Computed values

Calculations on B2 ruthenium aluminide (RuAl) in No. 221 (-1.5% [111] uniaxial strain) with PBEsol+DMFT yield an electronic specific heat coefficient C_el/T of 4.494 mJ/(mol K²).

Calculations on Fe2VCSn in No. 123 with PBEsol+DMFT (remark: not the ground state) yield an electronic specific heat coefficient C_el/T of 94.85 mJ/(mol K²).

With r2SCAN meta-GGA, we obtain for BaCu2Ga3 in No. 191 a ΔE_hull of 96 meV atom⁻¹, a cohesive energy per atom of 3.33 eV per atom, a DOS(E_F) of 0.32 per eV per atom, a band value of the electronic specific heat coefficient of 4.56 mJ/(mol K²) and a volumetric mass density of 6.97 g cm⁻³.

With r2SCAN meta-GGA, we obtain for Zr2BiAs in No. 166 a ΔE_hull of 101 meV atom⁻¹, a cohesive energy per atom of 5.00 eV per atom, a DOS(E_F) of 0.41 per eV per atom, a band value of the electronic specific heat coefficient of 3.84 mJ/(mol K²), a volumetric mass density of 8.30 g cm⁻³ and a formation energy E_f calculated with spin–orbit coupling (SOC) of -0.856 eV per atom.

With r2SCAN+rVV10, we obtain for ZnN4H8Cl2 in C2/m a phonon contribution to the entropy (T = 50 K) of 20 J/(mol K), a phonon contribution to the entropy (T = 100 K) of 61 J/(mol K), a phonon contribution to the entropy (T = 200 K) of 141 J/(mol K), a phonon contribution to the entropy (T = 298 K) of 202 J/(mol K), a phonon contribution to the entropy (T = 600 K) of 344 J/(mol K) and a phonon contribution to the entropy (T = 1000 K) of 477 J/(mol K).

With r2SCAN meta-GGA, we obtain for Ba2Pd6InSn in No. 12 a ΔE_hull of 54 meV atom⁻¹, a cohesive energy per atom of 4.05 eV per atom, a DOS(E_F) of 0.35 per eV per atom, a band value of the electronic specific heat coefficient of 8.2 mJ/(mol K²), a volumetric mass density of 7.95 g cm⁻³ and a formation energy E_f calculated with spin–orbit coupling (SOC) of -0.609 eV per atom.

Calculations on PdZr2 in No. 140 with PBEsol+DMFT yield an electronic specific heat coefficient C_el/T of 9.159 mJ/(mol K²).

Calculations on AsO2 (arsenic dioxide) in No. 2 with r2SCAN+rVV10 yield a constant-volume heat capacity (Cv, 50 K) of 8.7 J/(mol K), a constant-volume heat capacity (Cv, 100 K) of 21.3 J/(mol K), a constant-volume heat capacity (Cv, 200 K) of 40.8 J/(mol K), a constant-volume heat capacity (Cv, 298 K) of 53.1 J/(mol K), a constant-volume heat capacity (Cv, 600 K) of 67.5 J/(mol K) and a constant-volume heat capacity (Cv, 1000 K) of 72.0 J/(mol K).

With r2SCAN meta-GGA, we obtain for Au4Al alloyed with Co at 5 of 16 Au positions and Pb at 1 of 4 Al positions (remark: it fails the test of stability) a relative formation volume of 0.272 %, a heat of formation of -0.0423 eV/atom and a decomposition energy (compound minus competing phases) of 0.12 eV/atom.

With r2SCAN meta-GGA, we obtain for InAsO3 in No. 160 a phonon contribution to the entropy (T = 50 K) of 12.0 J/(mol K), a phonon contribution to the entropy (T = 100 K) of 35.0 J/(mol K), a phonon contribution to the entropy (T = 200 K) of 78.5 J/(mol K), a phonon contribution to the entropy (T = 298 K) of 114.0 J/(mol K), a phonon contribution to the entropy (T = 600 K) of 189.0 J/(mol K) and a phonon contribution to the entropy (T = 1000 K) of 250.0 J/(mol K).

Calculations on TiTa2Sb in No. 40 with r2SCAN meta-GGA yield a ΔE_hull of 77 meV atom⁻¹, a cohesive energy per atom of 6.02 eV per atom, a DOS(E_F) of 1.06 per eV per atom, a band value of the electronic specific heat coefficient of 10.00 mJ/(mol K²), a volumetric mass density of 12.22 g cm⁻³ and a formation energy E_f calculated with spin–orbit coupling (SOC) of -0.238 eV per atom.

Calculations on Ca10Sn6F in No. 121 with r2SCAN meta-GGA yield a ΔE_hull of 5 meV atom⁻¹, a cohesive energy per atom of 3.50 eV per atom, a DOS(E_F) of 0.67 per eV per atom, a band value of the electronic specific heat coefficient of 26.9 mJ/(mol K²), a volumetric mass density of 3.74 g cm⁻³ and a formation energy E_f calculated with spin–orbit coupling (SOC) of -1.075 eV per atom.

With r2SCAN+rVV10, we obtain for KInTe2 in I4/mcm a constant-volume heat capacity (Cv, 50 K) of 54.4 J/(mol K), a constant-volume heat capacity (Cv, 100 K) of 82.4 J/(mol K), a constant-volume heat capacity (Cv, 200 K) of 94.8 J/(mol K), a constant-volume heat capacity (Cv, 298 K) of 97.6 J/(mol K), a constant-volume heat capacity (Cv, 600 K) of 99.2 J/(mol K) and a constant-volume heat capacity (Cv, 1000 K) of 99.6 J/(mol K).

Calculations on Pd9In2Sb in No. 123 with r2SCAN meta-GGA yield a ΔE_hull of 15 meV atom⁻¹, a cohesive energy per atom of 4.15 eV per atom, a DOS(E_F) of 0.53 per eV per atom, a band value of the electronic specific heat coefficient of 15.0 mJ/(mol K²), a volumetric mass density of 11.29 g cm⁻³ and a formation energy E_f calculated with spin–orbit coupling (SOC) of -0.458 eV per atom.

With r2SCAN meta-GGA, we obtain for CeU3Pu2N6 in C2/m a ΔE_hull of 11 meV atom⁻¹, a cohesive energy per atom of 6.21 eV per atom, a DOS(E_F) of 0.61 per eV per atom, a band value of the electronic specific heat coefficient of 17.3 mJ/(mol K²), a volumetric mass density of 13 g cm⁻³ and a formation energy E_f calculated with spin–orbit coupling (SOC) of -1.612 eV per atom.

With r2SCAN meta-GGA, we obtain for epsilon-iron monosilicide (FeSi) a phonon contribution to the entropy (T = 50 K) of 1.0 J/(mol K), a phonon contribution to the entropy (T = 100 K) of 7.2 J/(mol K), a phonon contribution to the entropy (T = 200 K) of 25.4 J/(mol K), a phonon contribution to the entropy (T = 298 K) of 41.0 J/(mol K), a phonon contribution to the entropy (T = 600 K) of 72.8 J/(mol K) and a phonon contribution to the entropy (T = 1000 K) of 97.6 J/(mol K). Measurements on it find a standard entropy of 11 cal/(mol K) (298 K).